DFT results

Ca2Cu2Sn (Immm) / r2SCAN / stiffness matrix element C44 22.9 GPa / stiffness matrix element C55 25.5 GPa / stiffness matrix element C66 54.2 GPa
La2Pd3Ge2 (C2/m) / r2SCAN / stiffness matrix element C11 157 GPa / stiffness matrix element C12 83.5 GPa / stiffness matrix element C13 46.3 GPa / stiffness matrix element C22 144 GPa / stiffness matrix element C23 69.1 GPa / stiffness matrix element C33 180 GPa
PtTeSe4 (C2/m) / r2SCAN+rVV10 / stiffness matrix element C11 35.8 GPa / stiffness matrix element C12 18.9 GPa / stiffness matrix element C13 23.0 GPa / stiffness matrix element C22 118 GPa / stiffness matrix element C23 25.0 GPa / stiffness matrix element C33 69.4 GPa
YP3O9 (Cc) / r2SCAN / stiffness matrix element C11 100 GPa / stiffness matrix element C12 20.1 GPa / stiffness matrix element C13 13.3 GPa / stiffness matrix element C22 66.9 GPa / stiffness matrix element C23 23.9 GPa / stiffness matrix element C33 52.0 GPa
BiMgO3 (R3) / r2SCAN / stiffness matrix element C15 -11.4 GPa
SrCaPd4Sn2 (P-6m2) / r2SCAN / stiffness matrix element C11 144 GPa / stiffness matrix element C12 64.8 GPa / stiffness matrix element C13 21.6 GPa / stiffness matrix element C33 45.9 GPa / stiffness matrix element C44 22.2 GPa
Ti4ZnSn (C2/m) / r2SCAN / stiffness matrix element C11 181 GPa / stiffness matrix element C12 104 GPa / stiffness matrix element C13 62.3 GPa / stiffness matrix element C22 152 GPa / stiffness matrix element C23 87.4 GPa / stiffness matrix element C33 184 GPa
Bi2ZnF12 (P-1) / r2SCAN+rVV10 / stiffness matrix element C44 20.7 GPa / stiffness matrix element C55 22.4 GPa / stiffness matrix element C66 17.6 GPa / stiffness matrix element C14 -5.2 GPa / stiffness matrix element C15 -2.3 GPa / stiffness matrix element C16 3.3 GPa
RbEuSiS4 (P212121) / r2SCAN+rVV10 / stiffness matrix element C11 50.5 GPa / stiffness matrix element C12 13.0 GPa / stiffness matrix element C13 12.2 GPa / stiffness matrix element C23 11.4 GPa / stiffness matrix element C33 45.1 GPa
AcIrH4 (C2/c) / r2SCAN / stiffness matrix element C11 114 GPa / stiffness matrix element C12 54.9 GPa / stiffness matrix element C13 50.6 GPa / stiffness matrix element C22 109 GPa / stiffness matrix element C23 52.4 GPa / stiffness matrix element C33 124 GPa
Rh3IrGe4 (Pm) / r2SCAN / stiffness matrix element C44 81.4 GPa / stiffness matrix element C55 83.3 GPa / stiffness matrix element C66 98.8 GPa / stiffness matrix element C15 0.3 GPa / stiffness matrix element C25 -1.5 GPa / stiffness matrix element C35 1.4 GPa
ordered Ba1.5Sr1.5Mg (Immm) / r2SCAN / stiffness matrix element C11 23.0 GPa / stiffness matrix element C12 5.0 GPa / stiffness matrix element C13 9.2 GPa / stiffness matrix element C22 23.2 GPa / stiffness matrix element C23 9.9 GPa / stiffness matrix element C33 19.2 GPa
CaPd4 (I4/m) / r2SCAN / stiffness matrix element C16 -24.1 GPa
Sr3Ga3N5 (P-1) / r2SCAN / stiffness matrix element C24 -3.0 GPa / stiffness matrix element C25 -2.7 GPa / stiffness matrix element C26 14.3 GPa / stiffness matrix element C34 8.9 GPa / stiffness matrix element C35 -27.4 GPa / stiffness matrix element C36 0.8 GPa
Fe4Rh2Pd3 (P-3m1) / r2SCAN / stiffness matrix element C11 298 GPa / stiffness matrix element C12 165 GPa / stiffness matrix element C13 113 GPa / stiffness matrix element C33 331 GPa / stiffness matrix element C44 35.9 GPa / stiffness matrix element C14 -44.9 GPa
BaSr4InAl5 (P-6m2) / r2SCAN / stiffness matrix element C11 63.6 GPa / stiffness matrix element C12 17.8 GPa / stiffness matrix element C13 20.9 GPa / stiffness matrix element C33 61.1 GPa / stiffness matrix element C44 17.9 GPa
MgSn(CO3)2 (R-3) / r2SCAN / stiffness matrix element C11 192 GPa / stiffness matrix element C12 70.7 GPa / stiffness matrix element C13 66.2 GPa / stiffness matrix element C33 94.8 GPa / stiffness matrix element C44 31.5 GPa / stiffness matrix element C14 15.5 GPa
ordered Ba0.125Sr0.75Ca0.125 (C2/m) / r2SCAN / stiffness matrix element C44 2.8 GPa / stiffness matrix element C55 7.8 GPa / stiffness matrix element C66 10.7 GPa / stiffness matrix element C15 2.6 GPa / stiffness matrix element C25 -2.0 GPa / stiffness matrix element C35 -1.4 GPa
Pd5CuSn2 (Pbam) / r2SCAN / stiffness matrix element C11 239 GPa / stiffness matrix element C12 108 GPa / stiffness matrix element C13 135 GPa / stiffness matrix element C22 236 GPa / stiffness matrix element C23 140 GPa / stiffness matrix element C33 197 GPa
Mg3Pd2Au3 (Pmmm) / r2SCAN / stiffness matrix element C44 59.2 GPa / stiffness matrix element C55 60.7 GPa / stiffness matrix element C66 45.3 GPa
Nb12Rh3Ir (Pmmm) / r2SCAN / stiffness matrix element C11 417 GPa / stiffness matrix element C12 120 GPa / stiffness matrix element C13 120 GPa / stiffness matrix element C22 417 GPa / stiffness matrix element C23 119 GPa / stiffness matrix element C33 415 GPa
AgBi3Se5 (C2/m) / r2SCAN+rVV10 / stiffness matrix element C46 -1.1 GPa
La2Cu2SnGe (P-6m2) / r2SCAN / stiffness matrix element C11 151 GPa / stiffness matrix element C12 52.8 GPa / stiffness matrix element C13 50.7 GPa / stiffness matrix element C33 94.5 GPa / stiffness matrix element C44 44.7 GPa
Ag2HgSnTe2S2 (C2) / r2SCAN+rVV10 / stiffness matrix element C46 1.2 GPa